Simulation summary

Within r2SCAN meta-GGA, glassy Al0.63Sr0.37O1.315 (remark: a learned potential made the glass) is found to have a static relative permittivity of 10.470.